Simulation summary

Formula	Symmetry	Case	Method	AMSET thermopower at 600 K for 10¹⁹ cm⁻³ hole doping [uV/K]	AMSET power factor S²σ at optimal hole doping at 600 K [μW/(cm K²)]	p-type PF_max (AMSET, best axis, 600 K) [μW/(cm K²)]	AMSET p-type PF_best/PF_worst at 600 K and the optimal doping for the best axis	Dimensionless figure of merit at 600 K, optimized over hole concentration, for an assumed phonon thermal conductivity
CuIr₂LiSn₂Zr₂	#160	temperature: 600, bands: hse06, carriers: holes, doping: 19	AMSET without the carriers' screening of phonons (r2SCAN's bands fitted to HSE06's, with spin-orbit coupling)	575	90.7	99.3	1.1	2.09
BaNiO₂	#63	temperature: 600, bands: hse06, carriers: holes, doping: 19	AMSET without the carriers' screening of phonons (r2SCAN's bands fitted to HSE06's, with spin-orbit coupling)	523	3.1	9.5	740.8	0.17
Cu₂S₂Se₂SiZn	#1	temperature: 600, bands: hse06, carriers: holes, doping: 19	AMSET without the carriers' screening of phonons (r2SCAN's bands fitted to HSE06's, with spin-orbit coupling)	462	15.4	19.2	1.4	0.57